Simulation summary

## Pm16CrSe7O48 [P-1]
DFT (r2SCAN) results
remark: 4f moments left out
net magnetic moment: 0.0 μB per atom

## C40H24F4N2O8Rh2 [P-1]
r²SCAN+rVV10 results
elastic constant (C11): 37.0 GPa
elastic constant (C12): 4.2 GPa
elastic constant (C13): 4.7 GPa
elastic constant (C22): 14.8 GPa
elastic constant (C23): 6.7 GPa
elastic constant (C33): 15.9 GPa

## TlBi2CuS4 [Cmcm]
r²SCAN+rVV10 results
energy above hull: 14 meV/atom
cohesive energy: 3.41 eV/atom
density: 7.02 g/cm³
formation energy with spin-orbit coupling: -0.323 eV/atom

## TiPdSi [Pnma]
r²SCAN + SOC results
remark: The undoped crystal's own electrons and holes change the coefficient by 10 μV/K or more up to 10²¹ per cm³ at 300 K, up to 10²¹ at 600 K and up to 10²¹ at 900 K, and the second set's often at heavier doping and lower temperature too. Those values hang on the overlap, and on giving electrons and holes the same relaxation time. HSE06 gives these bands no gap
undoped Seebeck coefficient with scattering by density of states (300 K): -32 μV/K
undoped Seebeck coefficient with scattering by density of states (600 K): -26 μV/K
undoped Seebeck coefficient with scattering by density of states (900 K): -15 μV/K

## NaAu [Fm-3m]
DFT (r2SCAN) results
density: 7.06 g/cm³
energy above competing phases: 216 meV/atom
cohesive energy: 2.38 eV/atom

## Y2Ru2O7 [Fd-3m]
hybrid DFT (HSE06) results
calculated least direct gap: 1.79 eV

## Np(BH4)4 [P42/nmc]
r²SCAN+rVV10 results
volume: 10 Å³ per atom

## AuGaS2 [R-3m]
PET-OMAD-S (machine-learned potential) results
lowest optical phonon at the zone centre (negative if imaginary): 64.62 cm⁻¹

## SrRhAl4Si2 [P4/mmm]
DFT (r2SCAN) results
resistivity at 300 K: 27 μΩ cm

## schreibersite (Fe3P)
DFT-PBEsol results
elastic constant C33: 356 GPa
elastic constant C44: 102 GPa
elastic constant C66: 108 GPa

## rock-salt GaN, conduction electrons
HSE06 + SOC results
highest power factor over relaxation time (300 K): 6.8 ×10¹⁰ W/(m K² s)
highest power factor over relaxation time (600 K): 19 ×10¹⁰ W/(m K² s)
highest power factor over relaxation time (900 K): 34 ×10¹⁰ W/(m K² s)

## Pt2AsTe [R3m]
r²SCAN+rVV10 results
exfoliation energy: 45.8 meV/Å²
exfoliation energy: 147 meV/atom
layer states at Fermi level: 0.45 per eV per atom
layer step in vacuum level: 0.02 eV
layer thickness between outermost nuclei: 3.74 Å

## Cd2SeS [P-4m2], native Se interstitial
r²SCAN+rVV10 with HSE06 band edges results
emission width at 300 K (electron capture at charge +1): 0.35 eV

## Na3CrSiO4(CO3) [P21/m]
r²SCAN+U results
mean Bader charge (Na): 0.89 e
mean Bader charge (Cr): 1.91 e
mean Bader charge (Si): 3.31 e
mean Bader charge (C): 2.34 e
mean Bader charge (O): -1.46 e

## NbSe2I2 [C2/m]
r²SCAN+rVV10 results
electron mass (at 6° from a): 0.74 m_e
electron mass (along b): 1.9 m_e
electron mass (at 6° from the normal to the ab plane): 5.4 m_e

## Sr2(NO3)(OH)3 [P-62m], interstitial Li, in equilibrium with the phases into which the crystal would decompose
r²SCAN with HSE06 band edges results
formation energy with Fermi level in mid gap: 1.22 eV

## MnOsSe2 [P-4m2]
MS0 results
net magnetic moment: 0.6 μB per atom

## MoN2 [P63/mmc]
DD-RSH-CAM results
calculated smallest direct gap: 1.455 eV

## CeRu2CP [Cmcm]
r²SCAN-L results
calculated band gap: 0.0 eV

## CuGePS [R3m], Dy atom occupying a Cu lattice site, in the growth that favours it most
r²SCAN with HSE06 band edges results
remark: further charges may be stable
formation energy with Fermi level in mid gap: 3.18 eV

## CaTi2O4 [Pnma]
r²SCAN+U results
density: 4.28 g/cm³
energy above competing phases: 15 meV/atom

## MoSeS on In2Se3-oct
r²SCAN+rVV10 results
binding energy: 15.52 meV/Å²
spacing: 3.369 Å
interface dipole: -0.066 eV

## hexagonal InFeO3 [P63/mmc], at 9 GPa
DFT (r2SCAN) results
remark: not the ground state
lowest optical phonon at the zone centre (negative if imaginary): 80.10 cm⁻¹

## PrOBr [P4/nmm], Br on O's site, in the growth that favours it most
r²SCAN+rVV10 with HSE06 band edges results
remark: further charges may be stable
formation energy with Fermi level in mid gap: 1.30 eV

## Ba2V2O7 [P-1]
DFT (r2SCAN) results
percent change of axes for 1 percent of volume (a): 0.29
percent change of axes for 1 percent of volume (b): 0.35
percent change of axes for 1 percent of volume (c): 0.36

## RbKGa3 [I4/mmm]
DFT (r2SCAN) results
electrons per atom (filled shells, Rb 4p): 6.0
band centre from the valence band top (filled shells, Rb 4p): -12.91 eV
electrons per atom (filled shells, K 3p): 6.0
band centre from the valence band top (filled shells, K 3p): -15.78 eV
electrons per atom (filled shells, Ga 4s): 1.1
band centre from the valence band top (filled shells, Ga 4s): -5.84 eV

## WNbAl10 [P312]
DFT-PBEsol results
bulk modulus: 123 GPa

## YGa–AlSb(001) interface
DFT (r2SCAN) results
interface energy: 0.11 J/m²

## Zr6MnTe2 [P-62m]
DFT (r2SCAN) results
elastic constant (C11): 183 GPa
elastic constant (C12): 90.9 GPa
elastic constant (C13): 78.1 GPa
elastic constant (C33): 136 GPa
elastic constant (C44): 70.3 GPa

## InAl4NAs4 [Imm2]
DFT-PBEsol results
formation energy: -0.4 eV per atom

## CaNi2Zn4 [I4/mmm]
DFT (r2SCAN) results
plasma frequency: 4.47 eV
rms Fermi velocity: 4.52 ×10⁵ m/s
resistivity times mean free path: 11.8 ×10⁻¹⁶ Ω m²
lowest plasma frequency: 3.67 eV
highest plasma frequency: 4.82 eV
resistivity times mean free path along best axis: 10.5 ×10⁻¹⁶ Ω m²

## rhombohedral CaCN2(01-12)/cubic Rb2O(100) stack
r²SCAN+rVV10 with HSE06 band edges results
valence offset (film less substrate): -3.24 eV
conduction offset (film less substrate): -1.14 eV